Computed values

Compound & Space group & Functional & Result \\
\hline
CsK4Hg3F12 & Im-3 & r2SCAN & density of states at the Fermi energy including spin-orbit interaction 0.75 per eV per atom \\
NiAsTe4 & P2/m & r²SCAN+rVV10 & density of states at the Fermi energy including spin-orbit interaction 0.55 per eV per atom \\
Hg2GePo4 & I-4 & r²SCAN+rVV10 & density of states at the Fermi energy including spin-orbit interaction 0.07 per eV per atom \\
HfZrIr6 & P4/mmm & r2SCAN & density of states at the Fermi energy including spin-orbit interaction 0.67 per eV per atom; cohesive energy per atom with spin-orbit coupling (SOC) 7.06 eV/atom \\
Ti4CBi2 & Pbam & r2SCAN & density of states at the Fermi energy including spin-orbit interaction 0.70 per eV per atom \\
Pt2AgZn & P4/mmm & r2SCAN & density of states at the Fermi energy including spin-orbit interaction 0.31 per eV per atom \\
Sc8PtAu2 & C2/m & r2SCAN & density of states at the Fermi energy including spin-orbit interaction 0.36 per eV per atom \\
SbAs2P & P4mm & r2SCAN & density of states at the Fermi energy including spin-orbit interaction 0.10 per eV per atom \\
Mg4Au3 & R-3m & r2SCAN & density of states at the Fermi energy including spin-orbit interaction 0.25 per eV per atom \\
U3Ni2P4 & C2/m & r2SCAN & density of states at the Fermi energy including spin-orbit interaction 0.79 per eV per atom \\
Pd9PtIn2 & P4/mmm & r2SCAN & density of states at the Fermi energy including spin-orbit interaction 0.94 per eV per atom \\
Zr5Ta & Cm & r2SCAN & density of states at the Fermi energy including spin-orbit interaction 0.97 per eV per atom; cohesive energy per atom with spin-orbit coupling (SOC) 5.80 eV/atom \\
Ti2Fe3Sb2 & R3m & r2SCAN & density of states at the Fermi energy including spin-orbit interaction 0.20 per eV per atom \\
Ni6PdPt3 & P2_1/m & r2SCAN & density of states at the Fermi energy including spin-orbit interaction 0.93 per eV per atom \\
Y2SnC & R-3m & r2SCAN & density of states at the Fermi energy including spin-orbit interaction 0.27 per eV per atom \\
Rh4IrGa5 & P4/mmm & r2SCAN & density of states at the Fermi energy including spin-orbit interaction 0.31 per eV per atom \\
ScHf5Co6 & Cmmm & r2SCAN & density of states at the Fermi energy including spin-orbit interaction 0.37 per eV per atom; cohesive energy per atom with spin-orbit coupling (SOC) 5.58 eV/atom \\
Au6SnSb & I4/mmm & r2SCAN & density of states at the Fermi energy including spin-orbit interaction 0.19 per eV per atom \\
BaSn3Sb2 & C2/m & r²SCAN+rVV10 & density of states at the Fermi energy including spin-orbit interaction 0.37 per eV per atom \\
LaCu2Sn2 & P4/nmm & r2SCAN & density of states at the Fermi energy including spin-orbit interaction 0.36 per eV per atom \\
TiTaNbRh & F-43m & r2SCAN & density of states at the Fermi energy including spin-orbit interaction 0.98 per eV per atom; cohesive energy per atom with spin-orbit coupling (SOC) 6.30 eV/atom \\
Zr2TlC MAX phase & - & r2SCAN & density of states at the Fermi energy including spin-orbit interaction 0.32 per eV per atom \\
CrHf3S6 & R-3 & r2SCAN & density of states at the Fermi energy including spin-orbit interaction 0.27 per eV per atom; cohesive energy per atom with spin-orbit coupling (SOC) 5.53 eV/atom \\
Mg8Pd2Sn3 & Cmmm & r2SCAN & density of states at the Fermi energy including spin-orbit interaction 0.29 per eV per atom \\
Ca2Ag3Au2 & C2/m & r2SCAN & density of states at the Fermi energy including spin-orbit interaction 0.33 per eV per atom \\
VPt3 & Pmmn & r2SCAN & density of states at the Fermi energy including spin-orbit interaction 0.79 per eV per atom; cohesive energy per atom with spin-orbit coupling (SOC) 5.51 eV/atom \\
BaPtAu11 & C2/m & r2SCAN & density of states at the Fermi energy including spin-orbit interaction 0.28 per eV per atom \\
YBi2O4Se & P4/mmm & r2SCAN & density of states at the Fermi energy including spin-orbit interaction 0.23 per eV per atom \\
RbEuHgSe3 & Cmcm & r²SCAN+rVV10 & density of states at the Fermi energy including spin-orbit interaction 0.51 per eV per atom \\
TaRh4Pt7 & P-1 & r2SCAN & density of states at the Fermi energy including spin-orbit interaction 1.20 per eV per atom; cohesive energy per atom with spin-orbit coupling (SOC) 5.65 eV/atom \\
YSc3Au4 & R-3m & r2SCAN & density of states at the Fermi energy including spin-orbit interaction 0.58 per eV per atom \\
Pd8Au2Te & Immm & r2SCAN & density of states at the Fermi energy including spin-orbit interaction 0.46 per eV per atom \\